Computed values

TaRuO4 (space group P21/c) | DFT (PBEsol) | unit-cell volume: 120.6 Å³ | number of atoms in the cell: 12
CuAu-ordered Ga2PAs (space group P-4m2) | PET-OMAD-S (machine-learned potential) | unit-cell volume (4 atoms): 85.48 Å³
VHf3Co4 (space group Im-3m) | PET-OMat-S (machine-learned potential) | unit-cell volume: 239.1 Å³ | number of formula units Z: 2
rhombohedral SbI3 (space group R-3) | PET-MAD-S 1.6+D3(BJ) (machine-learned potential) | unit-cell volume (hexagonal axes, 24 atoms): 978.3 Å³
Mg3ZnO4 (space group C2/m) | optB88-vdW | unit-cell volume (16 atoms): 153.2 Å³
AlAgY (space group P-62m) | OFR2 | unit-cell volume: 186.7 Å³ | number of atoms in the cell: 9 | volume per atom: 20.75 Å³
Pd2Si3 (space group P63/mmc) | r2SCAN+rVV10 | unit-cell volume: 156.3 Å³ | number of atoms in the cell: 10
AlPt3 (space group I4/mcm) | HSE06 hybrid DFT | unit-cell volume: 234.0 Å³ | number of atoms in the cell: 16
AlSc2N3 (space group P-3m1) | DFT-LDA | unit-cell volume (6 atoms): 60.02 Å³
In2YCsI4Br2 (space group P1) | r2SCAN meta-GGA | unit-cell volume (10 atoms): 467.3 Å³ | volume per atom: 46.73 Å³
Ca4As2Te (space group I-42d) | r2SCAN meta-GGA | unit-cell volume: 755.4 Å³ | number of atoms in the cell: 28
CoCr3 (space group Pm-3n) | SevenNet-0 (machine-learned potential) | unit-cell volume (Z = 2): 91.25 Å³
Ba2TeH2 (space group I4/mmm) | r2SCAN meta-GGA | unit-cell volume: 270.1 Å³ | number of atoms in the cell: 10 | volume per atom: 27.01 Å³
HgCdSTe (space group R3m) | PET-OMat-S (machine-learned potential) | unit-cell volume (hexagonal axes): 378.8 Å³ | number of atoms in the cell: 12
InGd5 (space group P4/mmm) | SevenNet-0 (machine-learned potential) | unit-cell volume (6 atoms): 187.0 Å³
sulvanite (VCu3S4) | DFT (PBEsol) | unit-cell volume (8 atoms): 151.9 Å³ | volume per atom: 18.98 Å³
PtPdRb2O4 (space group Amm2) | DFT-LDA | unit-cell volume (Z = 2): 314.2 Å³
TaHf2ScC4 (space group R-3m) | r2SCAN meta-GGA | unit-cell volume (hexagonal axes): 292.1 Å³ | number of atoms in the cell: 24
AlGaNAs (space group Pmm2) | DFT (PBE) | unit-cell volume (4 atoms): 66.32 Å³
CeLaSb (space group I4/mmm) | r2SCAN meta-GGA | unit-cell volume: 381.1 Å³ | number of atoms in the cell: 12
SnHf2S6 (space group P-31m) | DFT (PBE) | unit-cell volume: 245.9 Å³ | number of atoms in the cell: 9
Al3Au3Zr2Sc (space group Amm2) | PBEsol+SOC | unit-cell volume: 325.5 Å³ | number of formula units Z: 2
MgCs4AsP (space group R3m) | HSE06 hybrid DFT | unit-cell volume (hexagonal axes, Z = 3): 1002 Å³
FeErB (space group P4/nmm) | r2SCAN+rVV10 | unit-cell volume (Z = 2): 90.42 Å³
PdCaO3 (space group C2/m) | r2SCAN+D3(BJ)-ATM | unit-cell volume: 248.6 Å³ | number of formula units Z: 4 | volume per atom: 12.43 Å³
Ag2LiCsBr4 (space group I222) | HSE06 hybrid DFT | unit-cell volume: 548.4 Å³ | number of formula units Z: 2
Nb3Li2O3 (space group C2/m) | r2SCAN meta-GGA | unit-cell volume: 762.9 Å³ | number of formula units Z: 8
Cu4TiS4 (space group I-42m) | PET-OMAD-S+D3(BJ) (machine-learned potential) | unit-cell volume: 288.5 Å³ | number of atoms in the cell: 18
Hf2TaNbV8 (space group R3m) | DFT (PBE) | unit-cell volume (hexagonal axes): 567.1 Å³ | number of formula units Z: 3
Bi6Sm5 (space group P4/nmm) | r2SCAN+rVV10 | unit-cell volume (22 atoms): 709.3 Å³
Co2CeGe2 (space group I4/mmm) | DFT (PBE) | unit-cell volume: 165.7 Å³ | number of atoms in the cell: 10
FePbRbBr5 (space group C2/c) | r2SCAN+U+rVV10 | unit-cell volume: 1156 Å³ | number of formula units Z: 4